Within r2SCAN+rVV10, F8In2Mg3 in C2/m is found to have a heat capacity at constant volume (50 K) of 62 J/(mol K), a heat capacity at constant volume (100 K) of 133 J/(mol K), a heat capacity at constant volume (200 K) of 231 J/(mol K), a heat capacity at constant volume (298 K) of 274 J/(mol K), a heat capacity at constant volume (600 K) of 311 J/(mol K) and a heat capacity at constant volume (1000 K) of 318 J/(mol K).
Within r2SCAN, ScRhAu4 in C2/m is found to have a hull distance of 75 meV per atom, a cohesive energy of the solid of 4.27 eV per atom, a Fermi-level density of states of 0.54 per eV per atom, a band value of the electronic specific heat coefficient of 7.56 mJ/(mol K²), a mass density of 15.24 g cm⁻³ and a formation energy with SOC of -0.430 eV per atom.
CoIn3Ir2 in P-3m1 was studied in PBEsol+DMFT, where its electronic specific heat coefficient equals 33.456 mJ/(mol K²).
Within PBEsol+DMFT, Ti6O in P-31c (+2% biaxial strain in the (0001) plane) is found to have an electronic specific heat coefficient of 13.153 mJ/(mol K²).
Within r2SCAN, AuMgPd4 in Cmmm is found to have a hull distance of 1 meV per atom, a cohesive energy of the solid of 3.96 eV per atom, a Fermi-level density of states of 0.58 per eV per atom, a band value of the electronic specific heat coefficient of 8.16 mJ/(mol K²), a mass density of 11.57 g cm⁻³ and a formation energy with SOC of -0.378 eV per atom.
Within r2SCAN, La3Rh2Zn9 in Immm is found to have a hull distance of 65 meV per atom, a cohesive energy of the solid of 3.01 eV per atom, a Fermi-level density of states of 0.49 per eV per atom, a band value of the electronic specific heat coefficient of 16.2 mJ/(mol K²) and a mass density of 7.63 g cm⁻³.
Within r2SCAN+rVV10, Ba4UN4 in C2/m is found to have a hull distance of 0.0 meV per atom, a cohesive energy of the solid of 4.87 eV per atom, a Fermi-level density of states of 0.30 per eV per atom, a band value of the electronic specific heat coefficient of 6.48 mJ/(mol K²), a mass density of 5.96 g cm⁻³ and a formation energy with SOC of -1.105 eV per atom.
Within r2SCAN, harmonic, CoNi4Sc in F-43m is found to have a ratio of the frequencies just above and just below the lowest phonon gap in r2SCAN (1 for a gapless spectrum) of 1.08, a zero-point energy (ZPE) calculated with r2SCAN of 35.1 meV per atom and a vibrational entropy S_vib at 298 K (r2SCAN) of 182.4 J/(mol K).
Within r2SCAN+rVV10, NaSn(C2O4)F·H2O in P-1 is found to have a 50 K vibrational entropy of 25 J/(mol K), a 100 K vibrational entropy of 73 J/(mol K), a 200 K vibrational entropy of 161 J/(mol K), a 298 K vibrational entropy of 229 J/(mol K), a 600 K vibrational entropy of 379 J/(mol K) and a 1000 K vibrational entropy of 508 J/(mol K).
Within r2SCAN, AsMgRh in P4/nmm is found to have a hull distance of 108 meV per atom, a cohesive energy of the solid of 3.94 eV per atom, a Fermi-level density of states of 0.49 per eV per atom, a band value of the electronic specific heat coefficient of 3.45 mJ/(mol K²) and a mass density of 6.64 g cm⁻³.
Within PBEsol+DMFT, Co2Cu4NiPt in P3m1 is found to have an electronic specific heat coefficient of 105.76 mJ/(mol K²).
Au4Mg5Zr in P4/mmm was studied in r2SCAN, where its hull distance equals 93 meV per atom, its cohesive energy of the solid equals 3.27 eV per atom, its Fermi-level density of states equals 0.40 per eV per atom, its band value of the electronic specific heat coefficient equals 9.4 mJ/(mol K²), its mass density equals 8.97 g cm⁻³ and its formation energy with SOC equals -0.479 eV per atom.
F8LaSr2 in Immm was studied in r2SCAN, where its heat capacity at constant volume (50 K) equals 55 J/(mol K), its heat capacity at constant volume (100 K) equals 141 J/(mol K), its heat capacity at constant volume (200 K) equals 222 J/(mol K), its heat capacity at constant volume (298 K) equals 249 J/(mol K), its heat capacity at constant volume (600 K) equals 267 J/(mol K) and its heat capacity at constant volume (1000 K) equals 272 J/(mol K).
Pd3Pt in Cmmm was studied in PBEsol+DMFT, where its electronic specific heat coefficient equals 15.268 mJ/(mol K²).
Within r2SCAN, S2ScSr in R-3m is found to have a hull distance of 89 meV per atom, a cohesive energy of the solid of 5.14 eV per atom, a Fermi-level density of states of 0.45 per eV per atom, a band value of the electronic specific heat coefficient of 4.24 mJ/(mol K²) and a mass density of 3.75 g cm⁻³.
Within r2SCAN, quasi-harmonic to first order, at constant pressure, with the electrons' part, if any, MgCu2-type Ni2Sc is found to have a r2SCAN-calculated heat capacity Cp at 300 K of 72.0 J/(mol K).
Ir6TaZr in P4/mmm was studied in r2SCAN, where its hull distance equals 0.0 meV per atom, its cohesive energy of the solid equals 7.84 eV per atom, its Fermi-level density of states equals 0.44 per eV per atom, its band value of the electronic specific heat coefficient equals 8.32 mJ/(mol K²), its mass density equals 19.56 g cm⁻³ and its formation energy with SOC equals -0.779 eV per atom.
Zr5GaBi in Pm was studied in PET-OMat, harmonic, at constant volume, on a structure that the potential relaxed and DFT didn't, where its harmonic phonon heat capacity at 298 K calculated with a machine-learned potential equals 167.3 J/(mol K).
Within r2SCAN, RbSe8Ti5 in C2/m is found to have a hull distance of 0.0 meV per atom, a cohesive energy of the solid of 4.59 eV per atom, a Fermi-level density of states of 0.40 per eV per atom, a band value of the electronic specific heat coefficient of 13.3 mJ/(mol K²) and a mass density of 5.11 g cm⁻³.
ZnGa6Sn in P-1 was studied in r2SCAN, where its hull distance equals 115 meV per atom, its cohesive energy of the solid equals 2.61 eV per atom, its Fermi-level density of states equals 0.33 per eV per atom, its band value of the electronic specific heat coefficient equals 6.16 mJ/(mol K²), its mass density equals 6.50 g cm⁻³ and its formation energy with SOC equals 0.116 eV per atom.
TiPd6In in P4/mmm was studied in r2SCAN, where its hull distance equals 0.0 meV per atom, its cohesive energy of the solid equals 4.56 eV per atom, its Fermi-level density of states equals 0.34 per eV per atom, its band value of the electronic specific heat coefficient equals 6.48 mJ/(mol K²) and its mass density equals 10.82 g cm⁻³.
Ga6MgZn12 in R-3 was studied in r2SCAN, where its hull distance equals 91 meV per atom, its cohesive energy of the solid equals 1.85 eV per atom, its Fermi-level density of states equals 0.28 per eV per atom, its band value of the electronic specific heat coefficient equals 12.3 mJ/(mol K²) and its mass density equals 6.87 g cm⁻³.
Within PBEsol+DMFT, Al3CoCu3Pt in P4mm (lattice parameters set to CoPtNi3Al3 values) is found to have an electronic specific heat coefficient of 11.064 mJ/(mol K²).
Within r2SCAN, CuGa2 alloyed with Ag at 1 of 7 Cu positions and Sn at 3 of 14 Ga positions (remark: it fails the test of stability) is found to have a volume change relative to the constituent elements of -5.82 %, an energy of formation ΔE_f of -0.00917 eV/atom and an energy above the convex hull of competing phases of 0.057 eV/atom.